Within r²SCAN+rVV10 with HSE06 band edges, Se vacancy in Ge2SeS (space group Pmc21) (in the growth that favours it most) is found to have a defect formation energy at the valence band maximum (q = +2) of 0.96 eV, a defect formation energy at the valence band maximum (q = +1) of 1.34 eV and a defect formation energy at the valence band maximum (q = 0) of 1.73 eV. Holes in Na3SbS4 (space group I-43m) was studied in HSE06+SOC, where its absolute Seebeck coefficient S(T = 300 K) at doping level N = 1e+18 cm⁻³ equals 611 μV/K, its absolute Seebeck coefficient S(T = 300 K) at doping level N = 1e+19 cm⁻³ equals 414 μV/K, its absolute Seebeck coefficient S(T = 300 K) at doping level N = 1e+20 cm⁻³ equals 227 μV/K and its absolute Seebeck coefficient S(T = 300 K) at doping level N = 1e+21 cm⁻³ equals 83 μV/K. Within r²SCAN+rVV10, Ni2AsTe2 (space group P63/mmc) is found to have an imaginary part of the interband dielectric function at 0.5 eV of 26, an imaginary part of the interband dielectric function at 0.75 eV of 42, an imaginary part of the interband dielectric function at 1 eV of 31, an imaginary part of the interband dielectric function at 1.25 eV of 28, an imaginary part of the interband dielectric function at 1.5 eV of 41 and an imaginary part of the interband dielectric function at 2 eV of 21. Within r²SCAN+U and HSE06, columbite Nb2CoO6 is found to have a low-frequency dielectric constant of 24. Experimentally, Nb2CoO6 (Pbcn) has a static permittivity of 20.5 (ceramic, microwave frequency). the Ir2Bi2O7 pyrochlore (100) surface (half a layer of Bi2Ir2 termination above O) was studied in r2SCAN, where its mean in-plane tensile surface stress equals -0.9 N/m. Pt3IrO8 (space group P63mc) was studied in r2SCAN, where its energy above hull (E_hull) equals 120 meV per atom, its cohesion energy equals 4.49 eV per atom, its density equals 10.47 g/cm3, its SOC-corrected formation energy equals -0.615 eV per atom and its spin-orbit-corrected cohesive energy E_coh equals 4.33 eV per atom. Within r²SCAN+U, CrIn2SbO8 (space group Cmmm) is found to have an electron effective mass m_e* along the a direction of 1.5 m0, an electron m* (∥ b) of 3.2 m0 and an electron effective mass along c of 32 m0. The neutral C_i defect in W3Ge (space group Pm-3n) (calculated in a cell of 32 atoms) was studied in rev-vdW-DF2, where its DOS near E_F (about ±0.4 eV) equals 0.480 states/eV per atom.